DFT results

[r2SCAN with HSE06 band edges] Pd/AlSb(001) metal-semiconductor junction (remark: this method failed a lab check: a barrier's change between two contacts on one III–V crystal; this method failed a lab check: a barrier's change between two nitrides or other such compounds on Si or Ge): electron Schottky barrier = 0.774 eV, hole Schottky barrier = 0.797 eV